Computed values

r2SCAN+rVV10 gives La2PdSe4 (I4/mmm, #139) a formation enthalpy of -1.6 eV atom⁻¹. r2SCAN+rVV10 predicts that CsSbTe (P2_1/m, #11) has a formation enthalpy of -0.7 eV atom⁻¹.